First-principles data

PBE0 predicts that CdMoTeO$_{6}$ (P$\bar{4}$2$_{1}$m, No. 113) (on the r2SCAN+rVV10 structure) has a calculated E$_{g}$ of 5.06 eV. When CdMoTeO6 (P-421m) is measured, the band gap is 3.59 eV (tetragonal).

r²SCAN+rVV10 predicts that C$_{12}$H$_{14}$Cl$_{2}$N$_{2}$OSZn (P$\bar{1}$, No. 2) has a shortest H–C bond length of 1.08 angstrom, a shortest N–C bond length of 1.33 angstrom, a shortest O–S bond length of 1.53 angstrom, a shortest Zn–O bond length of 2.10 angstrom and a shortest Zn–Cl bond length of 2.30 angstrom.

r²SCAN+rVV10 with HSE06 band edges gives a rhombohedral BaTiO$_{3}$(11$\bar{2}$0)/InS(010) junction a VBM of the film relative to the substrate of -2.50 eV and a CBM of the film relative to the substrate of -0.721 eV.

r²SCAN+rVV10 gives PtSe$_{4}$ (P2$_{1}$/c, No. 14) a G of 19.7 GPa, an elastic modulus of 50.4 GPa, a ν of 0.28, a calculated density of 7.46 g/cm^3, a bulk modulus B of 34.0 GPa and a universal anisotropic index of 5.1.